121Sb Mössbauer spectroscopy of Pd2GeSb (space group Pmc2_1, orthorhombic) was studied in DFT-r2SCAN, where its isomer shift at Sb nuclei (InSb standard) equals -0.36 mm/s, its Sb quadrupole interaction eQV_zz equals -4.15 mm/s, its EFG tensor eigenvalue Vzz for Sb equals 9.47 ×10²¹ V/m² and its electric field gradient asymmetry η at the antimony nucleus equals 0.72.
121Sb Mössbauer spectroscopy of Ni2La5Sb (space group I4/mcm, tetragonal) was studied in DFT-r2SCAN, where its isomer shift at Sb nuclei (InSb standard) equals 1.42 mm/s.
Within r²SCAN+rVV10, the 121Sb Mössbauer spectrum of K3Ga2Sb2 (space group Immm) is found to have an isomer shift at Sb nuclei (InSb standard) of 0.54 mm/s, a Sb quadrupole interaction eQV_zz of -6.74 mm/s, an EFG tensor eigenvalue Vzz for Sb of 15.4 ×10²¹ V/m² and an electric field gradient asymmetry η at the antimony nucleus of 0.51.
121Sb Mössbauer spectroscopy of Cd2SbBr (space group I-42d, tetragonal) was studied in r²SCAN+rVV10, where its isomer shift at Sb nuclei (InSb standard) equals 1.03 mm/s, its Sb quadrupole interaction eQV_zz equals 0.07 mm/s, its EFG tensor eigenvalue Vzz for Sb equals -0.17 ×10²¹ V/m² and its electric field gradient asymmetry η at the antimony nucleus equals 0.00.
Within DFT-r2SCAN, 121Sb Mössbauer spectroscopy of Ge2SbO6 (space group C2/c, monoclinic) is found to have an isomer shift at Sb nuclei (InSb standard) of -2.31 mm/s, a Sb quadrupole interaction eQV_zz of -1.77 mm/s, an EFG tensor eigenvalue Vzz for Sb of 4.04 ×10²¹ V/m² and an electric field gradient asymmetry η at the antimony nucleus of 0.74.
Within DFT-r2SCAN, 121Sb Mössbauer spectroscopy of AlZr5Sb3 (space group P6_3/mcm, hexagonal) is found to have an isomer shift at Sb nuclei (InSb standard) of 1.89 mm/s, a Sb quadrupole interaction eQV_zz of 2.82 mm/s, an EFG tensor eigenvalue Vzz for Sb of -6.42 ×10²¹ V/m² and an electric field gradient asymmetry η at the antimony nucleus of 0.37.
121Sb Mössbauer spectroscopy of K3SbI6 (space group P2_1/c, monoclinic) was studied in r²SCAN+rVV10, where its isomer shift at Sb nuclei (InSb standard) equals -8.62 mm/s, its Sb quadrupole interaction eQV_zz equals -0.92 mm/s, its EFG tensor eigenvalue Vzz for Sb equals 2.10 ×10²¹ V/m² and its electric field gradient asymmetry η at the antimony nucleus equals 0.18.
The 121Sb Mössbauer spectrum of TiPd8Sb2 (space group Immm) was studied in DFT-r2SCAN, where its isomer shift at Sb nuclei (InSb standard) equals 1.62 mm/s, its Sb quadrupole interaction eQV_zz equals 1.03 mm/s, its EFG tensor eigenvalue Vzz for Sb equals -2.36 ×10²¹ V/m² and its electric field gradient asymmetry η at the antimony nucleus equals 0.26.
Within DFT-r2SCAN, 121Sb Mössbauer spectroscopy of AlAgSbS4 (space group Imma, orthorhombic) is found to have an isomer shift at Sb nuclei (InSb standard) of -4.27 mm/s, a Sb quadrupole interaction eQV_zz of 1.11 mm/s, an EFG tensor eigenvalue Vzz for Sb of -2.53 ×10²¹ V/m² and an electric field gradient asymmetry η at the antimony nucleus of 0.83.
Within r²SCAN+rVV10, the 121Sb Mössbauer spectrum of CsHgSbCl6 (space group P312) is found to have an isomer shift at Sb nuclei (InSb standard) of -10.88 mm/s, a Sb quadrupole interaction eQV_zz of 0.05 mm/s, an EFG tensor eigenvalue Vzz for Sb of -0.108 ×10²¹ V/m² and an electric field gradient asymmetry η at the antimony nucleus of 0.00.
121Sb Mössbauer spectroscopy of AuAcSbH (space group P3m1, trigonal) was studied in DFT-r2SCAN, where its isomer shift at Sb nuclei (InSb standard) equals 1.48 mm/s, its Sb quadrupole interaction eQV_zz equals 6.31 mm/s, its EFG tensor eigenvalue Vzz for Sb equals -14.4 ×10²¹ V/m² and its electric field gradient asymmetry η at the antimony nucleus equals 0.00.
The 121Sb Mössbauer spectrum of LaSb3 (space group Pm-3m) was studied in r²SCAN+rVV10, where its isomer shift at Sb nuclei (InSb standard) equals -2.52 mm/s, its Sb quadrupole interaction eQV_zz equals -12.94 mm/s, its EFG tensor eigenvalue Vzz for Sb equals 29.5 ×10²¹ V/m² and its electric field gradient asymmetry η at the antimony nucleus equals 0.00.
121Sb Mössbauer spectroscopy of ZnPt4SrSb (space group R-3, rhombohedral) was studied in DFT-r2SCAN, where its isomer shift at Sb nuclei (InSb standard) equals 0.27 mm/s, its Sb quadrupole interaction eQV_zz equals 13.41 mm/s, its EFG tensor eigenvalue Vzz for Sb equals -30.6 ×10²¹ V/m² and its electric field gradient asymmetry η at the antimony nucleus equals 0.00.
121Sb Mössbauer spectroscopy of MgNaSb (space group P4/nmm, tetragonal) was studied in r²SCAN+rVV10, where its isomer shift at Sb nuclei (InSb standard) equals 1.17 mm/s, its Sb quadrupole interaction eQV_zz equals -0.53 mm/s, its EFG tensor eigenvalue Vzz for Sb equals 1.21 ×10²¹ V/m² and its electric field gradient asymmetry η at the antimony nucleus equals 0.00.
121Sb Mössbauer spectroscopy of KRb2SbF6 (space group R3, rhombohedral) was studied in DFT-r2SCAN, where its isomer shift at Sb nuclei (InSb standard) equals -8.18 mm/s, its Sb quadrupole interaction eQV_zz equals 8.25 mm/s, its EFG tensor eigenvalue Vzz for Sb equals -18.8 ×10²¹ V/m² and its electric field gradient asymmetry η at the antimony nucleus equals 0.00.
Within DFT-r2SCAN, the 121Sb Mössbauer spectrum of HfSbAs (space group P4/nmm) is found to have an isomer shift at Sb nuclei (InSb standard) of 0.54 mm/s, a Sb quadrupole interaction eQV_zz of -2.65 mm/s, an EFG tensor eigenvalue Vzz for Sb of 6.05 ×10²¹ V/m² and an electric field gradient asymmetry η at the antimony nucleus of 0.00.
121Sb Mössbauer spectroscopy of SnRh6Sb (space group Fm-3m, cubic) was studied in DFT-r2SCAN, where its isomer shift at Sb nuclei (InSb standard) equals 1.75 mm/s and its Sb quadrupole interaction eQV_zz equals 0.00 mm/s.
121Sb Mössbauer spectroscopy of AlBaSbSe4 (space group P2_1/m, monoclinic) was studied in r²SCAN+rVV10, where its isomer shift at Sb nuclei (InSb standard) equals -5.91 mm/s, its Sb quadrupole interaction eQV_zz equals 7.20 mm/s, its EFG tensor eigenvalue Vzz for Sb equals -16.4 ×10²¹ V/m² and its electric field gradient asymmetry η at the antimony nucleus equals 0.48.
Within DFT-r2SCAN, 121Sb Mössbauer spectroscopy of TiBiSbO6 (space group P-31c, trigonal) is found to have an isomer shift at Sb nuclei (InSb standard) of 8.06 mm/s, a Sb quadrupole interaction eQV_zz of -1.21 mm/s, an EFG tensor eigenvalue Vzz for Sb of 2.77 ×10²¹ V/m² and an electric field gradient asymmetry η at the antimony nucleus of 0.00.
121Sb Mössbauer spectroscopy of Pd8ScSb2 (space group Immm, orthorhombic) was studied in DFT-r2SCAN, where its isomer shift at Sb nuclei (InSb standard) equals 1.64 mm/s, its Sb quadrupole interaction eQV_zz equals -1.82 mm/s, its EFG tensor eigenvalue Vzz for Sb equals 4.15 ×10²¹ V/m² and its electric field gradient asymmetry η at the antimony nucleus equals 0.68.
The 121Sb Mössbauer spectrum of LiSbPo2 (space group C2/c) was studied in r²SCAN+rVV10, where its isomer shift at Sb nuclei (InSb standard) equals -4.51 mm/s, its Sb quadrupole interaction eQV_zz equals -4.33 mm/s, its EFG tensor eigenvalue Vzz for Sb equals 9.89 ×10²¹ V/m² and its electric field gradient asymmetry η at the antimony nucleus equals 0.41.